Task: estimate the DFT-HSE06 result for wolframite-type MgMoO4 (space group P2/c).
Answer: cell volume V (12 atoms) 130.2 Å³ and volume per atom 10.85 Å³

Q: What does DFT-r2SCAN give for La2Au2Al (space group C2/m)?
A: The cell volume V (Z = 4) is 505.2 Å³.

Task: estimate the DFT-r2SCAN result for HfZrTa2Si4 (space group Pmm2).
Answer: cell volume V 135.2 Å³ and number of formula units Z 1

Task: estimate the DFT-PBEsol result for ordered SnS0.5Se0.5 (space group R-3m).
Answer: cell volume V (hexagonal axes, 12 atoms) 298.9 Å³

Task: estimate the DFT-r2SCAN result for K2NaBiO4 (space group I-4).
Answer: cell volume V (Z = 2) 302.4 Å³ and volume per atom 18.90 Å³

Q: What does r²SCAN+rVV10 give for Cs2Nb3Tc3S6 (space group P-6)?
A: The cell volume V (Z = 1) is 331.4 Å³ and the volume per atom is 23.67 Å³.

Q: What does r²SCAN+rVV10 give for W3RuCN3 (space group P3m1)?
A: The cell volume V (8 atoms) is 81.61 Å³.

Q: What does DFT-r2SCAN give for wolframite-type ScTaO4?
A: The cell volume V is 139.7 Å³ and the number of atoms in the cell is 12.

Q: What does rVV10 give for Hf2SnTe6 (space group C2/m)?
A: The cell volume V is 593.9 Å³, the number of atoms in the cell is 18 and the volume per atom is 33.00 Å³.

Q: What does PET-OMat-S (machine-learned potential) give for In2AlGaN2Sb2 (space group Pm)?
A: The cell volume V is 182.0 Å³, the number of formula units Z is 1 and the volume per atom is 22.74 Å³.

Task: estimate the DFT-PBE result for Ga2S3 (space group R-3c).
Answer: cell volume V (hexagonal axes, Z = 6) 561.7 Å³

Task: estimate the DFT-PBEsol result for Mg3CdZn4Se8 (space group P3m1).
Answer: cell volume V 390.9 Å³, number of atoms in the cell 16 and volume per atom 24.43 Å³

Task: estimate the PET-OMat-S (machine-learned potential) result for Sc4IrZn3 (space group P4/mmm).
Answer: cell volume V 145.6 Å³ and number of atoms in the cell 8

Q: What does DFT-r2SCAN give for MgScZn (space group P-62m)?
A: The cell volume V is 177.6 Å³ and the number of formula units Z is 3.

Task: estimate the r²SCAN+rVV10 result for Ba2PdHfO6 (space group Fm-3m).
Answer: cell volume V 539.6 Å³ and number of atoms in the cell 40

Q: What does B3PW91 give for CaSnSeS (space group I-4m2)?
A: The cell volume V (16 atoms) is 409.2 Å³.

Q: What does optB86b-vdW give for NaCl-type YbS?
A: The cell volume V (8 atoms) is 168.3 Å³.

Task: estimate the r²SCAN+U result for Rb3CeNb2O8 (space group P-3m1).
Answer: cell volume V (14 atoms) 275.2 Å³

Q: What does PET-OMat-S (machine-learned potential) give for Dy2IrRu3Si4 (space group C222)?
A: The cell volume V is 333.1 Å³ and the number of formula units Z is 2.

Q: What does MS0 give for YS2 (space group P-1)?
A: The cell volume V is 139.0 Å³ and the number of formula units Z is 2.

Q: What does r²SCAN+U give for Na4FeAu3O8 (space group C2/m)?
A: The cell volume V is 416.0 Å³ and the number of formula units Z is 2.

Task: estimate the DFT (LDA) result for ordered InSbSe1.5Te1.5 (space group R3m).
Answer: cell volume V (hexagonal axes, 30 atoms) 828.4 Å³

Task: estimate the DFT-HSE06 result for BaHf3TiV7O24 (space group P1).
Answer: cell volume V 518.8 Å³ and number of formula units Z 1

Q: What does DFT-r2SCAN give for Li3Sb (space group Fm-3m)?
A: The cell volume V is 278.6 Å³, the number of formula units Z is 4 and the volume per atom is 17.41 Å³.

Task: estimate the DFT-r2SCAN result for LiAgMoO4 (space group I-4).
Answer: cell volume V 219.5 Å³ and number of atoms in the cell 14

Q: What does DFT-PBEsol give for TiMn2 (space group P63/mmc)?
A: The cell volume V is 146.0 Å³ and the number of formula units Z is 4.

Q: What does PET-OMat-S (machine-learned potential) give for Ti4NiAg (space group P4/mmm)?
A: The cell volume V is 96.06 Å³ and the number of formula units Z is 1.

Task: estimate the DFT-r2SCAN result for La2Ge (space group I4/mmm).
Answer: cell volume V (Z = 4) 365.5 Å³ and volume per atom 30.46 Å³

Task: estimate the AM05 result for CrRu2ZnN (space group P4/mmm).
Answer: cell volume V (Z = 1) 59.78 Å³

Q: What does DFT-r2SCAN give for Ba2CuInS4 (space group P21/c)?
A: The cell volume V is 825.3 Å³ and the number of atoms in the cell is 32.

Q: What does DFT-r2SCAN give for Ti2Ta2AlC3 MAX phase?
A: The cell volume V (Z = 2) is 195.5 Å³ and the volume per atom is 12.22 Å³.

Q: What does DFT-PBEsol give for Eu2IrPt3 (space group R-3m)?
A: The cell volume V (hexagonal axes, Z = 3) is 332.8 Å³.